Task: estimate the DFT-PBE result for brown-phase BaLa2CuO5.
Answer: formation energy per atom -2.6 eV/atom